First-principles data

1. rhombohedral Ca2AuO2Br (space group R-3m): LDA second-order elastic constant C33 126.0 GPa, second-order elastic constant C44 21.42 GPa, polycrystalline Poisson's ratio ν (Hill average) 0.339, polycrystalline longitudinal elastic wave velocity v_l 4.290 km s⁻¹, polycrystalline transverse sound velocity 2.116 km s⁻¹, Debye temperature (elastic) 266.5 K
2. K4TlF5 (space group I4): PBEsol second-order elastic constant C33 68.06 GPa, second-order elastic constant C44 12.66 GPa, polycrystalline Poisson's ratio ν (Hill average) 0.288, polycrystalline longitudinal elastic wave velocity v_l 3.795 km s⁻¹, polycrystalline transverse sound velocity 2.070 km s⁻¹, Debye temperature (elastic) 256.6 K